Simulation summary

* tetragonal sodium borohydride [P42/nmc, No. 137]: LDA unit cell volume (Z = 2) 98.04 Å³
* Al5Cd2Be10Au16Pt2Ir10 [I4/m, No. 87]: r2SCAN unit cell volume (90 atoms) 1264 Å³